DFT results

With PBEsol, we obtain for cadmium(II) oxide (P4$_2$/mnm) (remark: doubtful: two programs disagree under PBEsol) a mean linear thermal expansion coefficient at 300 K of 0.064 10⁻⁶/K. Measurements on CdO (Fm-3m) find a linear thermal expansion coefficient of 14.33 10⁻⁶/K (305 to 1005 K).